At the DFT-PBEsol level, a neutral Mo-on-Nb antisite in NbW5Mo2 in I4/mmm (32-atom cell, from the pure elements) shows a formation energy of 0.25 eV.